According to r²SCAN+U, RaCo2(AsO4)2 (space group R-3) has a Co spin moment magnitude (with SOC) of 2.62 Bohr magnetons and a total spin moment (SOC included) of 5.99 μB per formula unit.
At the r2SCAN level, CrIr3 (space group Pmmn) shows a bulk resistivity times mean free path along the axis where the product is largest of 11.1 ×10⁻¹⁶ Ω m².
At the r2SCAN level, the (100) surface of Pt3AgZn2 (space group P4/mmm) (ending in half a plane of Pt over AgZn2) shows a surface energy γ of 1.61 J/m2.
At the r²SCAN+U+rVV10 level, CsTmMnCl6 (space group P312) shows a total mag. moment w/o 4f contribution of 5 μB per formula unit and a magnetisation excluding the 4f contribution of 0.20 T.
At the HSE06 level, ordered Sc₀.₅In₀.₅N (space group P4/nmm) (remark: without LO-TO splitting) shows a maximum zone-center phonon frequency (no LO-TO splitting) of 617 1/cm.
According to HSE06+SOC, electrons in hexagonal YGaO3 (space group P63cm) has a thermoelectric power (TEP) at 600 K with doping of 1e+18 per cubic centimetre of -463 μV K⁻¹, a thermoelectric power (TEP) at 600 K with doping of 1e+19 per cubic centimetre of -269 μV K⁻¹ and a thermoelectric power (TEP) at 600 K with doping of 1e+20 per cubic centimetre of -107 μV K⁻¹.
At the r2SCAN level, YRhO₃ (space group Cmcm) shows an energy above the ground-state hull of 30 meV atom⁻¹, a cohesive energy of 6.03 eV per atom and a ρ_calc of 7.14 g/cm3.
At the MACE-MPA-0 (machine-learned potential) level, Pb₂SnZr₃O₉ (space group P4/mmm) shows a V/N of 14.8 A^3/atom.